Computed values

Q: What does MACE-MPA-0 (machine-learned potential) give for Ag3BiO4 (P-43n)?
A: The unit cell volume is 237.1 Å³, the number of atoms in the cell is 16 and the volume per atom is 14.82 Å³.

Task: estimate the DFT (r2SCAN) result for Cs2NaAs3O9 (R3).
Answer: cell volume (hexagonal axes, Z = 3) 853.6 Å³ and volume per atom 18.97 Å³

Task: estimate the r2SCAN+rVV10 result for CsLi3Pb4Cl12 (Im-3).
Answer: cell volume 1135 Å³ and number of formula units Z 2

Task: estimate the MACE-MPA-0 (machine-learned potential) result for Rb2AgNiF6 (Fm-3m).
Answer: cell volume V 644.0 Å³, number of atoms in the cell 40 and volume per atom 16.10 Å³

Task: estimate the r2SCAN+D3(BJ) result for rhombohedral SbI3 (R-3).
Answer: unit-cell volume (hexagonal axes, 24 atoms) 999.1 Å³ and volume per atom 41.63 Å³

Q: What does r2SCAN+U give for K4Cu3Cl10 (I4/mmm)?
A: The unit cell volume is 810.2 Å³ and the number of atoms in the cell is 34.

Task: estimate the DFT (r2SCAN) result for KPbIF2 (Cmcm).
Answer: volume of the unit cell 499.0 Å³ and number of formula units Z 4

Task: estimate the DFT (PBEsol) result for TlBiSe2 (R-3m).
Answer: unit cell volume (hexagonal axes, 12 atoms) 345.1 Å³

Task: estimate the DFT (r2SCAN) result for Lu2Pd2In (P4/mbm).
Answer: cell volume (10 atoms) 207.9 Å³ and volume per atom 20.79 Å³

Task: estimate the EAM (force field) result for CuZr (Pm-3m).
Answer: cell volume V (2 atoms) 33.46 Å³

Task: estimate the hybrid DFT (HSE06) result for WAs (Cmcm).
Answer: volume of the unit cell 375.2 Å³ and number of atoms in the cell 24

Q: What does TM give for B1 CrN (remark: not the ground state)?
A: The volume of the conventional unit cell is 71.83 Å³ and the number of atoms in the cell is 8.

Task: estimate the revPBE+D3 result for Mn5Si3-type Zr5Si3.
Answer: unit-cell volume (16 atoms) 293.6 Å³

Task: estimate the r2SCAN+rVV10 result for NaPbBiTe3 (Imm2).
Answer: volume of the unit cell 393.4 Å³ and number of atoms in the cell 12

Task: estimate the DFT (PBE) result for rock-salt ZrAs.
Answer: volume of the conventional unit cell (8 atoms) 163.0 Å³

Task: estimate the r2SCAN0 result for Li3AlF6 (P-3c1).
Answer: unit-cell volume (Z = 6) 553.2 Å³

Q: What does r2SCAN+rVV10 give for In2SnS4 (Pnma)?
A: The volume of the unit cell (Z = 4) is 616.0 Å³ and the volume per atom is 22.00 Å³.

Task: estimate the DFT (PBE) result for KGaBr3 (R3c).
Answer: conventional cell volume (hexagonal axes) 953.7 Å³ and number of formula units Z 6

Q: What does DFT (r2SCAN) give for LaAlSe2 (Pmc2_1)?
A: The volume of the unit cell is 199.8 Å³ and the number of atoms in the cell is 8.

Q: What does DFT (r2SCAN) give for CaMgMo2N4 (P-3m1)?
A: The unit cell volume is 83.36 Å³, the number of atoms in the cell is 8 and the volume per atom is 10.42 Å³.

Q: What does DFT (r2SCAN) give for Li2Ta7C6N2 (P-3m1)?
A: The volume of the unit cell (Z = 1) is 179.7 Å³.

Task: estimate the DFT (PBEsol) result for Zn2SeTe (P3m1).
Answer: volume of the unit cell 100.6 Å³ and number of atoms in the cell 4

Task: estimate the r2SCAN+rVV10 result for K3PuSb2Te6 (C2/m).
Answer: volume of the conventional unit cell 856.1 Å³ and number of formula units Z 2

Task: estimate the DFT (r2SCAN) result for ScAgAl (Amm2).
Answer: unit cell volume (Z = 2) 112.8 Å³

Q: What does PET-OMat-S+D3(BJ) (machine-learned potential) give for Sc4InN5 (I4/mmm)?
A: The unit cell volume is 230.8 Å³ and the number of formula units Z is 2.

Task: estimate the DFT (PBEsol) result for SrHe2TiF6 (Fm-3m).
Answer: unit cell volume 626.7 Å³, number of atoms in the cell 40 and volume per atom 15.67 Å³

Task: estimate the DFT (r2SCAN) result for MnPt5Cu4 (Pmma).
Answer: unit cell volume (Z = 2) 274.0 Å³

Task: estimate the r2SCAN+rVV10 result for Pb2MgS2Se (P-3m1).
Answer: volume of the unit cell 144.8 Å³ and number of atoms in the cell 6

Task: estimate the vdW-DF3-opt2 result for CrS (C2/c).
Answer: unit-cell volume 110.6 Å³ and number of atoms in the cell 8

Task: estimate the DFT (LDA) result for Cs2NaIrF6 (Fm-3m).
Answer: unit cell volume 603.5 Å³, number of atoms in the cell 40 and volume per atom 15.09 Å³

Q: What does r2SCAN+rVV10 give for Ti4Ta5C8Cl2 (P3m1)?
A: The cell volume V (19 atoms) is 229.9 Å³.

Q: What does DFT (r2SCAN) give for MgCd3SeTe3 (R3m)?
A: The volume of the conventional unit cell (hexagonal axes, 24 atoms) is 792.7 Å³.